Formula  Symmetry  Functional  Result
orthorhombic RbH2PO4  Fdd2  r2SCAN  conventional cell volume 851.1 Å³; number of atoms in the cell 64
HfAlCN  P3m1, No. 156  r2SCAN  unit-cell volume (4 atoms) 48.00 Å³
Pd2Cu4Ag  Cm  PBEsol  cell volume 184.5 Å³; number of atoms in the cell 14
HfNbO4  I41md, No. 109  r2SCAN  volume of the unit cell 295.4 Å³; number of formula units Z 4
AcNbO4  I41/a, No. 88  r2SCAN  cell volume (Z = 4) 367.2 Å³
FeB-type MnB  Pnma  r2SCAN  volume of the unit cell 66.57 Å³; number of formula units Z 4
Ti3Nb2Ge3  Cm  r2SCAN  unit cell volume 526.4 Å³; number of atoms in the cell 32
InAlO3  R3c, No. 161  LDA  unit-cell volume (hexagonal axes, Z = 6) 298.9 Å³
Pb4Hf3RuO12  P4/mmm, No. 123  r2SCAN  unit-cell volume 271.4 Å³; number of formula units Z 1
AuRhS2  R-3m, No. 166  HSE06  unit cell volume (hexagonal axes, Z = 3) 227.2 Å³
Ba2Ga2Al2Se5S3  P1, No. 1  PET-OMat-S (machine-learned potential)  unit cell volume 405.1 Å³; number of formula units Z 1
SrLa2S2F4  I4/mmm, No. 139  HISS  unit cell volume 323.5 Å³; number of atoms in the cell 18; volume per atom 17.97 Å³
LiMgAlF6  P-31c  SevenNet-0 (machine-learned potential)  conventional cell volume 184.5 Å³; number of formula units Z 2
wolframite-type ScNbO4  P2/c  MACE-MPA-0 (machine-learned potential)  unit-cell volume 144.8 Å³; number of formula units Z 2
Nb5C4N  R-3m, No. 166  PBEsol  cell volume (hexagonal axes) 327.7 Å³; number of atoms in the cell 30
TiPt  R-3m, No. 166  r2SCAN-L  cell volume V (hexagonal axes) 95.79 Å³; number of atoms in the cell 6
GaBS3  Cc, No. 9  r2SCANh  unit-cell volume (Z = 4) 350.4 Å³
BaTiS2  P21/m, No. 11  r2SCAN  cell volume V 191.8 Å³; number of atoms in the cell 8
LaAl  Cmcm  PET-OMATPES (a learned potential that was trained on r2SCAN), at its own relaxed structure and not DFT's  unit cell volume (Z = 8) 423.8 Å³
Yb4Sb2O  I4/mmm  MACE-MPA-0 (machine-learned potential)  cell volume V (14 atoms) 349.1 Å³; volume per atom 24.94 Å³
Na3Ta3O6(BO3)2  P-62m, No. 189  r2SCAN  conventional cell volume (Z = 1) 252.2 Å³
Hg2As3I  C2/c, No. 15  r2SCAN+D4  unit cell volume (Z = 4) 646.8 Å³
MgCd5S2Te4  P3m1  LDA  unit cell volume (12 atoms) 351.8 Å³
PbLa4I5  C2/m  PBE  unit cell volume 831.8 Å³; number of formula units Z 2; volume per atom 41.59 Å³
ilmenite-type NaMnCl3  -  r2SCAN  cell volume (hexagonal axes) 696.1 Å³; number of atoms in the cell 30
rock-salt PuSb  -  PBEsol  unit cell volume 230.9 Å³; number of atoms in the cell 8
Ba3Se2Po  P-3m1  PBEsol  cell volume V (Z = 1) 227.6 Å³
TaSbO5  P2/m, No. 10  PBEsol  conventional cell volume 171.8 Å³; number of formula units Z 2
V6PtAl  Pm-3, No. 200  PBEsol  unit-cell volume 107.1 Å³; number of atoms in the cell 8
Y6Co4NiPd  I4/mmm, No. 139  HISS  cell volume V (24 atoms) 503.6 Å³
K2PdC2  P-3m1, No. 164  PBE  unit-cell volume (Z = 1) 124.1 Å³; volume per atom 24.82 Å³
Th(AsO4)Cl  C2/m, No. 12  r2SCAN  cell volume (28 atoms) 482.2 Å³